Calculated properties

| formula | method | remark | result |
|---|---|---|---|
| Al2O3-B2O3-CaO glass (26.1 mol% CaO and 25.2 mol% B2O3, balance Al2O3) | r²SCAN with HSE06's shift | a learned potential made the glass | computed optical band gap (Tauc) 6.166 eV; n (λ = 633 nm) 1.620 |
| Ge25Sb42Te33 glass | r²SCAN with HSE06's shift | a learned potential made the glass; this method failed a lab check: Tauc gap, between like materials | computed optical band gap (Tauc) 0.323 eV |
| Sb33Se32Te35 glass | r²SCAN with HSE06's shift | a learned potential made the glass; this method failed a lab check: Tauc gap, between like materials | computed optical band gap (Tauc) 0.877 eV |
| amorphous Ge44Se35Te21 | r²SCAN with HSE06's shift | a learned potential made the glass; this method failed a lab check: Tauc gap, between like materials | computed optical band gap (Tauc) 0.687 eV |
| Hf0.8Y0.11Lu0.09O1.9 glass | r²SCAN with HSE06's shift | a learned potential made the glass | computed optical band gap (Tauc) 5.625 eV; n (λ = 633 nm) 2.059 |
| SrO-TiO2-Ta2O5 glass (45.6 mol% TiO2 and 3.6 mol% Ta2O5, balance SrO) | r²SCAN with HSE06's shift | a learned potential made the glass | computed optical band gap (Tauc) 4.68 eV; n (λ = 633 nm) 1.971 |
| Al0.93Ba0.07O1.465 glass | r²SCAN with HSE06's shift | a learned potential made the glass | computed optical band gap (Tauc) 5.540 eV; n (λ = 633 nm) 1.681 |